First-principles data

Formula & Space group & Theory & Result \\
\hline
Ga5P2N2As & Cm & PET-MAD-S 1.6 (machine-learned potential) & cell volume V 332.2 Å³; number of formula units Z 2; volume per atom 16.61 Å³ \\
Zn$_{2}$TlKP$_{2}$ & P-3m1, no. 164 & SevenNet-l3i5 (machine-learned potential) & unit cell volume (Z = 1) 144.6 Å³ \\